Computed values

r2SCAN meta-GGA run on BaMg3Au in P21/m finished: unit cell volume (10 atoms) = 272.4 Å³
BEEF-vdW run on Mg4Zr4Pd7Pt in Cm finished: unit cell volume (Z = 2) = 592.2 Å³, volume per atom = 18.51 Å³
DFT (PBEsol) run on AgAuSnS2Te in Cc finished: unit cell volume (24 atoms) = 620.0 Å³
optB88-vdW run on Sn₃Si (tin silicide) in R3m finished: unit cell volume (hexagonal axes) = 394.0 Å³, number of formula units Z = 3, volume per atom = 32.84 Å³
DFT (PBEsol) run on intermetallic Y₂AuCu in Pmc2₁ finished: unit cell volume (8 atoms) = 176.4 Å³
r2SCAN meta-GGA run on Cd₂Zn₂Ti₉N₈ (cadmium zinc titanium nitride) in P3̄m1 finished: unit cell volume = 240.2 Å³, number of formula units Z = 1
DFT (PBE) run on Mg14AlCd in P-6m2 finished: unit cell volume = 354.3 Å³, number of formula units Z = 1, volume per atom = 22.14 Å³
r2SCAN+rVV10 run on CmHI₂ in R3m finished: unit cell volume (hexagonal axes) = 330.2 Å³, number of atoms in the cell = 12
PET-MAD-S 1.6 (machine-learned potential) run on Ba₂ZrPbO₆ (barium zirconium lead oxide) in I4/m finished: unit cell volume (Z = 2) = 306.2 Å³
r2SCAN meta-GGA run on Lu₁₅In₄HfN₂₀H in R3m finished: unit cell volume (hexagonal axes) = 1573 Å³, number of formula units Z = 3
B3LYP run on HoCoO3 in Pnma finished: unit cell volume (Z = 4) = 207.6 Å³
PET-OMat-S (machine-learned potential) run on MgCo₂Zn₃Si₂ (magnesium cobalt zinc silicide) in P3m1 finished: unit cell volume = 111.2 Å³, number of formula units Z = 1
DFT-LDA run on Ti₂ZnN (titanium zinc nitride) in P6₃/mmc finished: unit cell volume = 99.06 Å³, number of atoms in the cell = 8
r2SCAN meta-GGA run on Mg₂HfO₄ (magnesium hafnium oxide) in P4₁22 finished: unit cell volume = 327.0 Å³, number of atoms in the cell = 28, volume per atom = 11.68 Å³
DFT (PBEsol) run on intermetallic Co₃Cu₅ in Fmmm finished: unit cell volume = 352.8 Å³, number of formula units Z = 4
DFT (PBE) run on intermetallic NbMn₂Al in Fm3̄m finished: unit cell volume = 215.3 Å³, number of formula units Z = 4
PET-OMat-S (machine-learned potential) run on intermetallic NbNiPt in C2/c finished: unit cell volume = 177.3 Å³, number of atoms in the cell = 12, volume per atom = 14.78 Å³
r2SCAN+rVV10 run on Y2MgZrS6 in P21/c finished: unit cell volume = 420.2 Å³, number of atoms in the cell = 20
DFT (PBEsol) run on CaSe (calcium selenide) in P6₃/mmc finished: unit cell volume = 102.9 Å³, number of atoms in the cell = 4
MACE-MPA-0 (machine-learned potential) run on Lu₄Te₃S₃O in C2 finished: unit cell volume = 532.4 Å³, number of atoms in the cell = 22
r2SCAN+rVV10 run on LiGa₃SnP₄ (lithium gallium tin phosphide) in P6₃mc finished: unit cell volume (Z = 2) = 382.7 Å³, volume per atom = 21.26 Å³
PET-OMat-S (machine-learned potential) run on Pb2BiTaO6 in Pmm2 finished: unit cell volume = 176.3 Å³, number of formula units Z = 1
r2SCAN meta-GGA run on UPb₂TeO₈ in P2₁/c finished: unit cell volume (Z = 2) = 358.8 Å³, volume per atom = 14.95 Å³
rev-vdW-DF2 run on gamma-GaSe in R3m finished: unit cell volume (hexagonal axes, 12 atoms) = 298.7 Å³
optPBE-vdW run on ZnSe (zinc selenide) in P6₂22 finished: unit cell volume (6 atoms) = 130.3 Å³
r2SCAN meta-GGA run on LiScPtSi (lithium scandium platinum silicide) in F4̄3m finished: unit cell volume (Z = 4) = 235.7 Å³, volume per atom = 14.73 Å³
r2SCAN meta-GGA run on Dy₂O₂Te in I4/mmm finished: unit cell volume = 190.3 Å³, number of atoms in the cell = 10
rMS-RPBEl run on intermetallic TaPt in P4/mmm finished: unit cell volume = 31.86 Å³, number of formula units Z = 1, volume per atom = 15.93 Å³
DFT-LDA run on LiSn₂C₄ (lithium tin carbide) in Amm2 finished: unit cell volume (14 atoms) = 193.0 Å³, volume per atom = 13.79 Å³
DFT-LDA run on GaAl₅N₆ (gallium aluminum nitride) in P3m1 finished: unit cell volume = 124.6 Å³, number of formula units Z = 1
r2SCAN meta-GGA run on Na₃Sc₂Se₃ (sodium scandium selenide) in R3̄m finished: unit cell volume (hexagonal axes, Z = 3) = 644.9 Å³, volume per atom = 26.87 Å³
r2SCAN meta-GGA run on Co3Ge2Si in P1 finished: unit cell volume = 276.0 Å³, number of atoms in the cell = 24